{"compound": "Ru2Al4Si", "space_group": "Pnma", "method": "DFT-r2SCAN", "net magnetic moment [μB/atom]": 0.00}
{"compound": "TlBa16Cu15O24", "space_group": "No. 8", "method": "r²SCANh", "net magnetic moment [μB/atom]": 0.00}
{"compound": "La4O4SeS2", "space_group": "No. 38", "method": "r²SCAN+rVV10", "net magnetic moment [μB/atom]": 0.00}
{"compound": "CrRh2", "space_group": "No. 71", "system": "with the lattice vectors of MoRh2", "method": "r²SCAN+rVV10", "remark": "doubtful", "net magnetic moment [μB/atom]": 0.64}
{"compound": "Bi4Cu3V2O14", "space_group": "No. 2", "method": "DFT-r2SCAN", "net magnetic moment [μB/atom]": 0.00}
{"compound": "Eu4SSe2Te", "space_group": "No. 65", "method": "DFT-PBEsol", "net magnetic moment [μB/atom]": 3.48}
{"compound": "Ba3LaSn4O12", "space_group": "No. 229", "method": "DFT-r2SCAN", "net magnetic moment [μB/atom]": 0.00}
{"compound": "warwickite-type CoFeO(BO3)", "method": "r²SCAN+U", "net magnetic moment [μB/atom]": 0.29}
{"compound": "Ta2RhAuCo2Cd2", "space_group": "No. 115", "system": "superlattice with a 1 + 1 repeat", "method": "DFT-r2SCAN", "net magnetic moment [μB/atom]": 0.29}
{"compound": "Mg14CrZn", "space_group": "No. 187", "method": "DFT-r2SCAN", "net magnetic moment [μB/atom]": 0.00}
{"compound": "Zn4TeS3", "space_group": "No. 215", "method": "r²SCAN+rVV10", "net magnetic moment [μB/atom]": 0.00}
{"compound": "CoNi3Pt2", "space_group": "No. 12", "method": "DFT-r2SCAN", "net magnetic moment [μB/atom]": 0.84}
{"compound": "CuAu3Al2", "space_group": "No. 99", "method": "DFT-r2SCAN", "net magnetic moment [μB/atom]": 0.00}
{"compound": "Li2MgRuO4", "space_group": "No. 10", "method": "DFT-r2SCAN", "net magnetic moment [μB/atom]": 0.00}
{"compound": "AlTaO4 (aluminum tantalate)", "space_group": "No. 60", "method": "DFT-r2SCAN", "net magnetic moment [μB/atom]": 0.00}
{"compound": "Sr2CaGeN", "space_group": "No. 123", "method": "r²SCAN+rVV10", "net magnetic moment [μB/atom]": 0.02}
{"compound": "Fe2(SeO3)3 (ferric selenite)", "space_group": "No. 176", "method": "r²SCAN+U", "remark": "in its own antiferromagnetic order", "net magnetic moment [μB/atom]": 0.00}
{"compound": "Gd3AsSe2", "space_group": "No. 71", "method": "DFT-r2SCAN", "net magnetic moment [μB/atom]": 0.00}
{"compound": "LiSrNp2O8", "space_group": "C2/m", "method": "DFT-r2SCAN", "net magnetic moment [μB/atom]": 0.08}
{"compound": "AgZn2InTe4", "space_group": "No. 121", "method": "HSE06+D3", "net magnetic moment [μB/atom]": 0.00}
{"compound": "La3Au4", "space_group": "No. 148", "method": "DFT-r2SCAN", "net magnetic moment [μB/atom]": 0.00}
{"compound": "La3Sn", "space_group": "No. 221", "method": "DFT-r2SCAN", "net magnetic moment [μB/atom]": 0.20}
{"compound": "FeAlN2", "space_group": "No. 122", "method": "DFT-r2SCAN", "net magnetic moment [μB/atom]": 0.00}
{"compound": "Co3Sn2Pd2Ni", "space_group": "No. 115", "method": "AM05", "net magnetic moment [μB/atom]": 0.47}